compound, symmetry, case, theory, remark, m_e* [m₀]
Rb₃Y₂BiSe₆ (rubidium yttrium bismuth selenide), C2/m, -, r2SCAN+rVV10, -, 0.77
NaTlCaBr₄ (sodium thallium calcium bromide), Imma, -, r2SCAN+rVV10, -, 0.82
Na₅VO₅ (sodium vanadium oxide), Pbcm, -, r²SCAN, -, 12.00
Sn₂As₂Te₅, P3̄m1, -, r2SCAN+rVV10, -, 0.11
HfNF, R3̄m, -, r2SCAN+D3(BJ), -, 0.95
BaSe (barium selenide), R3m, -, r2SCAN+rVV10, -, 0.55
BaCaO4, Cmme, 2 + 2 superlattice, OFR2, -, 0.69
Sb3GaSe2S2Te2, Cm, -, LDA, doubtful, 0.25
Al2TeSe4, I4/m, -, SOGGA, "doubtful: the k-points may have missed a band edge, or a crossing of bands", 0.79
CaGaAlSe₂S₂, P2₁, -, LDA, -, 0.46
RbAgPuBr6, P-31c, -, r2SCAN+rVV10, -, 23.00
Na₂H₂Cl₃F, Pm, -, r²SCAN, -, 0.47
PtTeCl2, P-1, -, r2SCAN+rVV10, -, 0.61
RbCuF6, R-3, on the lattice of RbAuF6, HSE, doubtful: two programs disagree under PBEsol, 4.20
olivine FePO4, Pnma, -, r2SCAN+U, -, 18.00
Zn5S2Te3, R3m, -, BEEF-vdW, -, 0.12